DFT results

BaWNF5 [P21] / HSE06 / atomic volume 16.9 A^3/atom
SrAgSCl [P4/nmm], +1.2% uniaxial strain along [001] / r²SCAN+D3(BJ)-ATM / atomic volume 22.8 A^3/atom